Computed values

tetragonal Cu2PtI5 (I4/m) was studied in DFT (r2SCAN), where its unit cell volume equals 465.8 Å³ and its number of atoms in the cell equals 16.

Within r2SCAN+D3(BJ), monoclinic Zr2TaTe6 (C2/m) is found to have a unit cell volume (Z = 2) of 528.4 Å³.

Within DFT-PBEsol, Ca2RuAlO6 (Fm-3m) (remark: not the ground state; doubtful) is found to have a unit cell volume (Z = 4) of 429.3 Å³.

AgMg2F6 (C2/m) was studied in DFT (r2SCAN), where its unit-cell volume equals 218.5 Å³ and its number of atoms in the cell equals 18.

Within r2SCAN+U, rhombohedral CuNbO3 (R3c) is found to have a cell volume (hexagonal axes) of 335.1 Å³ and a number of formula units Z of 6.

tetragonal Ag2InGaTe4 (I-4) was studied in SevenNet-l3i5+D3(BJ) (machine-learned potential), where its unit cell volume equals 508.7 Å³ and its number of formula units Z equals 2.

tetragonal Hf2In5 (P4/mbm) was studied in MACE-MPA-0 (machine-learned potential), where its unit cell volume equals 331.1 Å³, its number of formula units Z equals 2 and its volume per atom equals 23.65 Å³.

Within DFT (r2SCAN), hexagonal Mg14GaSi (P-6m2) is found to have a conventional cell volume (Z = 1) of 339.0 Å³.

Within HISS, VCrPt4 (Pmmm) (remark: doubtful) is found to have a volume of the unit cell (6 atoms) of 90.67 Å³ and a volume per atom of 15.11 Å³.

Within DFT (r2SCAN), monoclinic MnScO3 (Cm) is found to have a unit-cell volume of 333.0 Å³ and a number of formula units Z of 6.

Ru2Si2O9 (P1) was studied in r2SCAN+rVV10, where its unit cell volume (Z = 1) equals 156.1 Å³ and its volume per atom equals 12.01 Å³.

Within DFT (r2SCAN), tetragonal La2MgIn (P4/mmm) is found to have a unit-cell volume of 124.9 Å³, a number of formula units Z of 1 and a volume per atom of 31.22 Å³.

rhombohedral MnIn2HfO6 (R3) was studied in r2SCAN+U, where its unit cell volume (hexagonal axes) equals 375.0 Å³ and its number of atoms in the cell equals 30.

trigonal Li7CdMn6S7Br7 (P3) was studied in r2SCANh, where its unit cell volume (Z = 1) equals 659.7 Å³ and its volume per atom equals 23.56 Å³.

Within DFT (r2SCAN), tetragonal La2CoNi3Sb4 (P-4m2) is found to have a unit cell volume (Z = 1) of 203.7 Å³.

Within DFT-PBEsol, tetragonal Nb5CN4 (I4/m) is found to have a volume of the conventional unit cell of 212.6 Å³ and a number of formula units Z of 2.

Ba2CaF6 (P-3m1) was studied in DFT (r2SCAN), where its cell volume (9 atoms) equals 159.0 Å³.

hexagonal Ti3In3Al2 (P-62m) was studied in PET-OMat-S (machine-learned potential), where its conventional cell volume (8 atoms) equals 150.8 Å³ and its volume per atom equals 18.85 Å³.

Within r2SCAN+rVV10, orthorhombic KLi2As (Pmmn) is found to have a conventional cell volume of 183.0 Å³ and a number of formula units Z of 2.

Within DFT-PBEsol, hexagonal NaSe (P-62m) is found to have a volume of the unit cell (12 atoms) of 299.4 Å³.

tetragonal MgTiGa2 (P4/mmm) was studied in PET-MAD-S 1.6 (machine-learned potential), where its unit-cell volume (4 atoms) equals 65.36 Å³.

monoclinic RbBiS2 (C2/c) was studied in DFT (r2SCAN), where its unit cell volume (16 atoms) equals 537.8 Å³ and its volume per atom equals 33.61 Å³.

orthorhombic V2TaNbC4 (Pmmm) was studied in PET-OMAD-S (machine-learned potential), where its volume of the unit cell equals 80.04 Å³ and its number of atoms in the cell equals 8.

Within r2SCAN+U+rVV10, orthorhombic TlFeBr3 (Pnma) is found to have a volume of the conventional unit cell (20 atoms) of 550.8 Å³ and a volume per atom of 27.54 Å³.

orthorhombic WRe3O12 (Pmm2) was studied in rev-vdW-DF2, where its unit-cell volume equals 199.9 Å³, its number of formula units Z equals 1 and its volume per atom equals 12.49 Å³.

orthorhombic CaZrSi2 (Amm2) was studied in DFT-PBE, where its unit-cell volume (8 atoms) equals 160.7 Å³ and its volume per atom equals 20.08 Å³.

orthorhombic IrCo3Ni (Imm2) was studied in rVV10, where its cell volume equals 119.0 Å³, its number of formula units Z equals 2 and its volume per atom equals 11.90 Å³.

Within DFT (r2SCAN), orthorhombic Mg3Ni4P4 (Immm) is found to have a volume of the conventional unit cell (Z = 2) of 289.3 Å³.

Within DFT (r2SCAN), monoclinic KCu4AsS4 (P21) is found to have a unit cell volume (Z = 2) of 387.2 Å³.

Within modified Tersoff (force field), BC8 Si is found to have a unit cell volume (16 atoms) of 289.7 Å³.

ScRh2CuB (P4/mmm) was studied in DFT (r2SCAN), where its unit cell volume (5 atoms) equals 67.06 Å³ and its volume per atom equals 13.41 Å³.

PbMgSeTe (R3m) was studied in DFT-PBEsol, where its cell volume V (hexagonal axes) equals 323.0 Å³ and its number of formula units Z equals 3.